Computed values

HfSnTe4 [P2/m, No. 10] was studied in LDA, where its unit-cell volume (6 atoms) equals 179.9 Å³.
Within r²SCAN+U, Cl6KMn4P [F-43m, No. 216] is found to have a unit-cell volume (48 atoms) of 1444 Å³ and a volume per atom of 30.08 Å³.
YMg2InTe4 [R3m] was studied in r²SCAN+rVV10, where its unit-cell volume (hexagonal axes) equals 813.8 Å³ and its number of atoms in the cell equals 24.
Within PBE, fcc Cu is found to have a unit-cell volume of 47.35 Å³ and a number of atoms in the cell of 4.
SiTe3 [Pnma, No. 62] was studied in r²SCAN+rVV10, where its unit-cell volume (Z = 4) equals 533.3 Å³ and its volume per atom equals 33.33 Å³.
Within PET-MAD-S 1.6 (machine-learned potential), TaNb2AsO10 [Pm] is found to have a unit-cell volume (14 atoms) of 186.0 Å³.
Within r2SCAN, Y3Mo2Si3 [P63/mcm] is found to have a unit-cell volume of 307.4 Å³ and a number of formula units Z of 2.
zinc-blende CdS [F-43m, No. 216] was studied in PBEsol+D4, where its unit-cell volume (Z = 4) equals 193.9 Å³.
Ca2NdO6Sb [P2_1/c, No. 14] was studied in r2SCAN, where its unit-cell volume (Z = 2) equals 274.6 Å³.
Within r2SCAN, Ca3F4Se [R-3m, No. 166] is found to have a unit-cell volume (hexagonal axes, 24 atoms) of 395.5 Å³.
Within r2SCAN, LaPd3Sn [Imma, No. 74] is found to have a unit-cell volume of 423.0 Å³ and a number of formula units Z of 4.
Within PET-MAD-S 1.6 (machine-learned potential), F2Pb [P4_12_12, No. 92] is found to have a unit-cell volume of 215.7 Å³, a number of atoms in the cell of 12 and a volume per atom of 17.98 Å³.
Within PBEsol, TiSi2O6 [C2] is found to have a unit-cell volume (Z = 2) of 265.6 Å³ and a volume per atom of 14.75 Å³.
MoNi5 [Cmmm, No. 65] was studied in PBEsol, where its unit-cell volume (12 atoms) equals 133.3 Å³ and its volume per atom equals 11.10 Å³.
Within r2SCAN, Mn3SiTi2 [R-3m, No. 166] is found to have a unit-cell volume (hexagonal axes, Z = 3) of 243.4 Å³.
Within PET-MAD-S 1.6 (machine-learned potential), ordered Cd0.8Mg0.2Se [I-4m2, No. 119] is found to have a unit-cell volume of 565.9 Å³ and a number of atoms in the cell of 20.
Within r2SCAN, Y8In [I4/mmm] is found to have a unit-cell volume of 574.0 Å³ and a number of formula units Z of 2.
BrCl3Cs2Sn [I4mm, No. 107] was studied in LDA, where its unit-cell volume equals 502.4 Å³ and its number of atoms in the cell equals 14.
Co3Mn4O14 [Cc, No. 9] was studied in r²SCAN+U+rVV10, where its unit-cell volume (Z = 4) equals 892.9 Å³.
Hf3Ti5Zn2 [Amm2, No. 38] was studied in PET-OMat-S (machine-learned potential), where its unit-cell volume equals 366.3 Å³, its number of formula units Z equals 2 and its volume per atom equals 18.31 Å³.
SrTe2 [I4/mcm, No. 140] was studied in r2SCAN, where its unit-cell volume equals 422.8 Å³, its number of atoms in the cell equals 12 and its volume per atom equals 35.23 Å³.
Al3As6In4P [R3m, No. 160] was studied in r²SCAN+D3(BJ), where its unit-cell volume (hexagonal axes) equals 1060 Å³, its number of formula units Z equals 3 and its volume per atom equals 25.23 Å³.
B2CdFKO6Zn2 [P-31c, No. 163] was studied in r2SCAN, where its unit-cell volume equals 330.2 Å³ and its number of formula units Z equals 2.
AlMg6Sn [P4/mmm, No. 123] was studied in r2SCAN, where its unit-cell volume (8 atoms) equals 171.8 Å³ and its volume per atom equals 21.48 Å³.
Within BEEF-vdW, NbB2 [Pmmn] is found to have a unit-cell volume of 63.44 Å³, a number of formula units Z of 2 and a volume per atom of 10.57 Å³.
C11H19NO5 [P2_1, No. 4] was studied in r²SCAN+rVV10, where its unit-cell volume equals 589.0 Å³ and its number of atoms in the cell equals 72.
AsLi6O8P [Pm, No. 6] was studied in PBE, where its unit-cell volume equals 169.7 Å³, its number of formula units Z equals 1 and its volume per atom equals 10.60 Å³.
Within PET-OMat-S (machine-learned potential), ordered Mg0.25Cd0.75Se0.5Te0.5 [P3m1, No. 156] is found to have a unit-cell volume (8 atoms) of 260.8 Å³ and a volume per atom of 32.60 Å³.
Within r²SCAN+rVV10, AuSe4Sn [C2/m, No. 12] is found to have a unit-cell volume (12 atoms) of 274.8 Å³.
BiClTe [P6_3mc, No. 186] was studied in HSE06+D3, where its unit-cell volume equals 187.0 Å³ and its number of atoms in the cell equals 6.
Ba2Si [Fm-3m] was studied in r2SCAN, where its unit-cell volume (Z = 4) equals 510.4 Å³.
SiNbO4 [R-3m] was studied in PBE, where its unit-cell volume (hexagonal axes) equals 168.3 Å³, its number of formula units Z equals 3 and its volume per atom equals 9.350 Å³.